DFT results

formula & symmetry & system & method & remark & result \\
\hline
intermetallic Sc$_2$Cu$_3$ & Cmce, orthorhombic & - & DFT (r2SCAN) & - & ω$_p$ 3.30 eV; rms Fermi velocity ⟨v_F²⟩^(1/2) 2.68 ×10⁵ m/s; ρλ 13.3 ×10⁻¹⁶ Ω m²; lowest Drude plasma frequency 2.87 eV; largest intraband plasma frequency 3.81 eV; electrical resistivity times electron mean free path (ρ·λ) for transport along the best axis 10.4 ×10⁻¹⁶ Ω m² \\
cerium silver arsenide CeAgAs$_2$ & P4/nmm, tetragonal & neutral Ag-on-Ce antisite, 32-atom host supercell & DFT-PBEsol & - & average nearest-neighbor outward relaxation at the defect site 0.008 Å; maximum host-atom displacement Δr$_{max}$ 0.063 Å \\
briartite (Cu$_2$FeGeS$_4$) & - & - & DFT (r2SCAN) & - & principal EFG component V$_{zz}$ at the Cu site -1.10 ×10²¹ V/m²; EFG asymmetry (Cu) 0.08; magnitude of C$_Q$(Cu) 5.83 MHz; position of the highest-frequency peak in the copper NQR spectrum 2.92 MHz; principal EFG component V$_{zz}$ at the Fe site -11.1 ×10²¹ V/m²; EFG asymmetry (Fe) 0.02 \\
F1 O4 Rb1 S1 & P$\bar{1}$, triclinic & - & DFT (r2SCAN) & - & ε$_∞$ 2.27; ionic dielectric constant 2.70; refr. index 1.51; birefringence Δn 0.125; below-gap reflectance 0.041; α$_{el}$ 7.67 Å³ per formula unit \\
Pb$_{0.5}$Sc$_{0.5}$S & Fm$\bar{3}$m, cubic & statistically disordered mixed crystal & r2SCAN+rVV10 & The cell didn't keep the structure that is given, since its atoms moved up to 1.8 Å from their sites and it was strained by 10%, so its values are those of a distorted form & volume per atom 24.1 Å3/atom \\
chromium aluminum boride Cr$_2$AlB$_2$ & Cmmm, orthorhombic & - & DFT (r2SCAN) & - & energy above the convex hull 0.0 meV per atom; cohesive energy (E$_{coh}$) 4.98 eV/atom; mass density 5.40 g/cm3 \\
intermetallic Hf$_2$Sn & Cmmm, orthorhombic & -1% (100) biaxial strain & PET-OMat-S (machine-learned potential) & - & total energy per atom referenced to zero strain 1.254 meV per atom; mean in-plane stress σ$_∥$ (positive = tensile) -0.864 GPa \\
Ca1 Cl2 H1 Na1 & P4/nmm, tetragonal & - & DFT (r2SCAN) & - & principal EFG component V$_{zz}$ at the Na site 0.45 ×10²¹ V/m²; EFG asymmetry (Na) 0.00; magnitude of C$_Q$(Na) 1.12 MHz; position of the highest-frequency peak in the sodium NQR spectrum 0.562 MHz; principal EFG component V$_{zz}$ at the Ca site 1.48 ×10²¹ V/m²; EFG asymmetry (Ca) 0.00 \\
indium monoxide (InO) & I4/mmm, tetragonal & - & rev-vdW-DF2 & - & mass density 7.42 g/cm3; energy above the convex hull of competing phases 92 meV per atom; D(E$_F$) 0.03 per eV per atom \\
scandium aluminum zirconium selenide ScAlZrSe$_5$ & Pnma, orthorhombic & - & r2SCAN+rVV10 & - & formation enthalpy -1.48 eV/atom \\
intermetallic Pt$_2$PdFe$_3$ & P3m1, trigonal & - & PBEsol+DMFT & - & max. long-lived d moment (PM state) 2.752 μB; max. d-shell μ$_{inst}$ 2.913 μB \\
Sr2GaIrO6 & P21/c & - & DFT (r2SCAN) & - & energy above the convex hull 16 meV per atom; cohesive energy (E$_{coh}$) 5.20 eV/atom; mass density 7.41 g/cm3; formation energy with SOC -2.158 eV/atom \\